Calculated properties

## CrRbTe2 in P-3m1
r2SCAN+rVV10 results
unit cell volume: 122.5 Å³
number of formula units Z: 1
volume per atom: 30.63 Å³

## Al2Ga3N2P3 in Cm
PET-OMAD-S (machine-learned potential) results
unit cell volume: 318.4 Å³
number of atoms in the cell: 20

## KCsCN2 in Cm
r2SCAN results
unit cell volume: 219.4 Å³
number of formula units Z: 2

## Cs4MgBi2 in I4/mcm
r2SCAN results
unit cell volume: 1406 Å³
number of formula units Z: 4

## GaHg2Mg5 in I4/mcm
r2SCAN results
unit cell volume: 657.9 Å³
number of formula units Z: 4

## Li6LuSe8 in Fm-3m
PET-OMat-S (machine-learned potential) results
unit cell volume (Z = 4): 1727 Å³
volume per atom: 28.79 Å³

## MgCu2GeTe2Se2 in Fmm2
PET-OMAD-S (machine-learned potential) results
unit cell volume (Z = 4): 798.3 Å³
volume per atom: 24.95 Å³

## Sn2SiC in Cm
PET-OMAD-S (machine-learned potential) results
unit cell volume (Z = 4): 342.5 Å³

## GaPdLaSi in Cmcm
HSE06 results
unit cell volume (Z = 4): 327.8 Å³
volume per atom: 20.49 Å³

## Mo2O5 in Pmmn
r2SCAN+U+rVV10 results
unit cell volume: 190.3 Å³
number of atoms in the cell: 14

## KSb5S8 in Pc
r2SCAN+rVV10 results
unit cell volume (56 atoms): 1446 Å³

## hcp Cu
PET-OMat-S (machine-learned potential) results
unit cell volume: 23.61 Å³
number of atoms in the cell: 2

## Ca2PdAs in Amm2
r2SCAN results
unit cell volume: 192.6 Å³
number of formula units Z: 2
volume per atom: 24.07 Å³

## Cu2TeI3Br3 in P1
r2SCAN+D3(BJ) results
unit cell volume (9 atoms): 286.1 Å³

## BaHOCl in P6_3mc
r2SCAN+D3(BJ) results
unit cell volume: 173.7 Å³
number of atoms in the cell: 8
volume per atom: 21.71 Å³

## RhNaCs2F6 in Fm-3m
WC results
unit cell volume: 644.5 Å³
number of formula units Z: 4